Calculated properties

Q: What does r²SCAN give for Be2B2PN5 [C2, #5]?
A: The formation enthalpy is -1.1 eV atom⁻¹.